| Formula | Space group | Case | Functional | Theoretical band gap [eV] | observed |
|---|---|---|---|---|---|
| sphalerite-type cadmium selenide | - | +0.8% biaxial strain in the (110) plane | GW (G₀W₀@HSE06) | 1.77 | unstrained CdSe (zincblende, F-43m): band gap = 1.7 eV (300 K) |
| LiH (lithium hydride) | Fm-3m, no. 225 | - | GW (G₀W₀@r2SCAN) | 5.51 | - |
| LuNaK2F6 | I4/m, no. 87 | on the lattice of Rb2NaLuF6 | DD-RSH-CAM | 13.27 | - |
| SnGa2ZnN4 | I-4, no. 82 | - | TM | 0.73 | - |
| AgAuZr2 | Pmmm, no. 47 | on the lattice of Zr2AuZn | HISS+SOC | 0.00 | - |
| C2H4S2 | Pna2_1, no. 33 | - | HSE06+D3(BJ) | 3.09 | - |
| TaSc2LiO6 | P2_1/c, no. 14 | - | HSE | 5.55 | - |
| SnRuLa3 | Pm-3m, no. 221 | at 2 GPa | HSE12s | 0.00 | - |